Simulation summary

Compound; Symmetry; Functional; Unit cell volume [Å³]; Number of atoms in the cell
tetragonal ordered Hf0.5Ti0.5Ir2Zn; No. 119; r2SCAN; 474.7; 32